With r2SCAN, we obtain for monoclinic Rb2Ba4Si2O9 (C2/m, monoclinic) a volume of the unit cell of 589.6 Å³, a number of atoms in the cell of 34 and a volume per atom of 17.34 Å³.
With PET-MAD-S 1.6 (machine-learned potential), we obtain for orthorhombic AuCuAl (Ama2, orthorhombic) a volume of the unit cell (Z = 4) of 173.0 Å³.
With PBEsol, we obtain for rhombohedral potassium azide (KN3) (R-3m, rhombohedral) a volume of the unit cell (hexagonal axes, 12 atoms) of 242.2 Å³.
Calculations on tetragonal CaLa2SnC (P4/mmm, tetragonal) with r2SCAN yield a volume of the unit cell (Z = 1) of 137.1 Å³.
With r2SCAN, we obtain for hexagonal V5O4S (P6_3/mmc, hexagonal) a volume of the unit cell (Z = 2) of 216.4 Å³.
Calculations on orthorhombic Sr5Nb5O17 (Pnnm, orthorhombic) with HSE06 yield a volume of the unit cell of 739.8 Å³, a number of atoms in the cell of 54 and a volume per atom of 13.70 Å³.
Calculations on cubic Sr4SeS3 (Pm-3m, cubic) with r2SCAN yield a volume of the unit cell (8 atoms) of 227.9 Å³.
With r2SCANh, we obtain for NiGa16Sn7O40 (P1) a volume of the unit cell of 748.2 Å³ and a number of formula units Z of 1.
Calculations on rhombohedral CuZnScS3 (R3m, rhombohedral) with r2SCAN yield a volume of the unit cell (hexagonal axes) of 335.0 Å³ and a number of formula units Z of 3.
With r2SCAN, we obtain for rhombohedral CsVCl6 (R-3m, rhombohedral) a volume of the unit cell (hexagonal axes) of 726.1 Å³ and a number of atoms in the cell of 24.
Calculations on triclinic Mn2Nb2O9 (P1, triclinic) with r2SCAN+U yield a volume of the unit cell (Z = 1) of 143.7 Å³.
With PBE+U, we obtain for tetragonal Sr2FeHfO6 (I-4c2, tetragonal) a volume of the unit cell (40 atoms) of 518.4 Å³.
With r2SCAN, we obtain for LaRh4In4 (P4/nmm) a volume of the unit cell (Z = 2) of 351.7 Å³.
With PBEsol, we obtain for ZnSc2S4 thiospinel a volume of the unit cell (56 atoms) of 1126 Å³.
Calculations on monoclinic AlIn2GaPAs3 (Pm, monoclinic) with PET-OMat-S (machine-learned potential) yield a volume of the unit cell of 411.4 Å³ and a number of formula units Z of 2.
Calculations on trigonal NbVSi3C5 (P3m1, trigonal) with r2SCAN yield a volume of the unit cell of 112.9 Å³ and a number of formula units Z of 1.
With HSE06, we obtain for Ni6SnSb (P-6m2) a volume of the unit cell of 99.62 Å³, a number of atoms in the cell of 8 and a volume per atom of 12.45 Å³.
With r2SCAN+U, we obtain for CoF4 (P-1) a volume of the unit cell of 174.3 Å³ and a number of atoms in the cell of 15.
With r2SCAN, we obtain for Ir2NiGa (P4/mmm) a volume of the unit cell (Z = 1) of 52.14 Å³.
With r2SCAN+U, we obtain for monoclinic Ba2MnF7 (C2/c, monoclinic) a volume of the unit cell (40 atoms) of 632.0 Å³.
Calculations on rhombohedral BaHfN2 (R3m, rhombohedral) with PBEsol yield a volume of the unit cell (hexagonal axes, Z = 3) of 232.4 Å³.
Calculations on monoclinic Pd3Ag2Cu2 (C2/m, monoclinic) with PET-OMat-S (machine-learned potential) yield a volume of the unit cell (14 atoms) of 210.6 Å³.
With r2SCAN+D3, we obtain for Heusler Pd2ZrSn a volume of the unit cell of 281.9 Å³ and a number of formula units Z of 4.
With r2SCAN, we obtain for hexagonal MoCrP2 (P6_3/mmc, hexagonal) a volume of the unit cell (Z = 2) of 114.8 Å³.
With r2SCAN, we obtain for ilmenite sodium antimonate a volume of the unit cell (hexagonal axes, Z = 6) of 388.2 Å³ and a volume per atom of 12.94 Å³.
With r2SCAN+U+rVV10, we obtain for CrSn2O6 (Pmn21) a volume of the unit cell (Z = 8) of 800.6 Å³.
With PBEsol, we obtain for triclinic Pd2TeSeS2 (P1, triclinic) a volume of the unit cell (24 atoms) of 508.1 Å³.
Calculations on tetragonal Sr2MgMn2As2O2 (I4/mmm, tetragonal) with r2SCAN yield a volume of the unit cell (Z = 2) of 318.6 Å³.
Calculations on chlorargyrite (silver chloride) with r2SCAN, at 300 K with vibrations yield a volume of the unit cell (8 atoms) of 175.1 Å³.
Calculations on hexagonal NiGaO3 (P6_3/mmc, hexagonal) with r2SCAN yield a volume of the unit cell of 99.63 Å³, a number of atoms in the cell of 10 and a volume per atom of 9.963 Å³.
Calculations on hexagonal SrCo2Al3 (P6/mmm, hexagonal) with r2SCAN yield a volume of the unit cell of 100.9 Å³ and a number of atoms in the cell of 6.
Calculations on cubic Ag3NbTe4 (P-43m, cubic) with r2SCAN+rVV10 yield a volume of the unit cell of 254.6 Å³, a number of atoms in the cell of 8 and a volume per atom of 31.82 Å³.